Computed values

crystal	symmetry	system	functional	transition level above valence band (0/-1) [eV]	transition level below conduction band (0/-1) [eV]
InAsSe3	Cmc21	Mg on In's site	HSE	0.01	1.21